{"formula": "InLaNi2", "sg": "Pmma", "xc": "SevenNet-l3i5 (machine-learned potential)", "unit cell volume [Å³]": 156.4, "number of atoms in the cell": 8}
{"formula": "CsO3V", "sg": "Pbcm", "xc": "PET-OMat-S+D3(BJ) (machine-learned potential)", "unit cell volume (20 atoms) [Å³]": 394.2}
{"formula": "FePtNi", "sg": "P3m1", "xc": "DFT-PBE", "unit cell volume (3 atoms) [Å³]": 39.38}
{"formula": "Ge5Ir3Y2", "sg": "Ibam", "xc": "DFT-r2SCAN", "unit cell volume (Z = 4) [Å³]": 717.6, "volume per atom [Å³]": 17.94}
{"formula": "AsFSrTi", "sg": "P4/nmm", "xc": "DFT-r2SCAN", "unit cell volume [Å³]": 158.6, "number of atoms in the cell": 8}
{"formula": "Hf2MnGa", "sg": "P4/mmm", "xc": "DFT-r2SCAN", "unit cell volume (Z = 1) [Å³]": 67.20}
{"formula": "PdPt3", "sg": "I4/mmm", "xc": "MACE-MPA-0 (machine-learned potential)", "unit cell volume (8 atoms) [Å³]": 124.4}
{"formula": "HfNi4Cd", "sg": "F-43m", "xc": "r2SCAN+rVV10", "unit cell volume [Å³]": 311.8, "number of atoms in the cell": 24}
{"formula": "AsBiGaIn", "sg": "Pmm2", "xc": "PET-MAD-S 1.6 (machine-learned potential)", "unit cell volume (4 atoms) [Å³]": 120.5}
{"formula": "AlOSr3", "sg": "Pm-3m", "xc": "DFT (LDA)", "unit cell volume [Å³]": 128.1, "number of formula units Z": 1}
{"formula": "Bi2Ni2ScY", "sg": "P-4m2", "xc": "DFT-PBEsol", "unit cell volume (Z = 1) [Å³]": 124.1}
{"formula": "CaGaIrSn", "sg": "Cmc2_1", "xc": "DFT-PBEsol", "unit cell volume [Å³]": 322.4, "number of formula units Z": 4}
{"formula": "Cu6TeS2Se3", "sg": "P3m1", "xc": "DFT-PBEsol", "unit cell volume [Å³]": 225.9, "number of formula units Z": 1, "volume per atom [Å³]": 18.83}
{"formula": "CoHf2Pt3Si4", "sg": "C222", "xc": "DFT-PBEsol", "unit cell volume [Å³]": 300.7, "number of atoms in the cell": 20}
{"formula": "Hg2MgSeTe2", "sg": "P3m1", "xc": "TM", "unit cell volume [Å³]": 190.8, "number of formula units Z": 1}
{"formula": "CsRb3H4Se4", "sg": "P1", "xc": "MACE-MPA-0 (machine-learned potential)", "remark": "doubtful: it relaxed to a cell whose proportions differ from the given one's by over 8%", "unit cell volume [Å³]": 365.7, "number of formula units Z": 1, "volume per atom [Å³]": 30.48}
{"formula": "RaCaScPO6", "sg": "F-43m", "xc": "PET-MAD-S 1.6 (machine-learned potential)", "unit cell volume [Å³]": 466.7, "number of atoms in the cell": 40}
{"formula": "Au2Bi2Si", "sg": "P2_1/m", "xc": "DFT-r2SCAN", "unit cell volume [Å³]": 251.5, "number of atoms in the cell": 10, "volume per atom [Å³]": 25.15}
{"formula": "S3V2", "sg": "R-3c", "xc": "PET-MAD-S 1.6 (machine-learned potential)", "unit cell volume (hexagonal axes) [Å³]": 466.4, "number of atoms in the cell": 30}
{"formula": "BaMg3O6Sr2", "sg": "C2", "xc": "HSEsol", "unit cell volume [Å³]": 369.9, "number of formula units Z": 2, "volume per atom [Å³]": 15.41}
{"formula": "L12 CoNi3", "sg": "Pm-3m", "xc": "PET-OMat-S (machine-learned potential)", "unit cell volume [Å³]": 43.15, "number of atoms in the cell": 4}
{"formula": "CuAlTe2", "sg": "R3m", "xc": "MACE-MPA-0 (machine-learned potential)", "unit cell volume (hexagonal axes, 12 atoms) [Å³]": 338.6}
{"formula": "Ag2AlGaSe6Zn2", "sg": "P1", "xc": "PET-MAD-S 1.6 (machine-learned potential)", "unit cell volume [Å³]": 288.9, "number of formula units Z": 1, "volume per atom [Å³]": 24.07}
{"formula": "AgCsO2", "sg": "Pmmm", "xc": "DFT-HSE06", "unit cell volume (Z = 1) [Å³]": 79.73}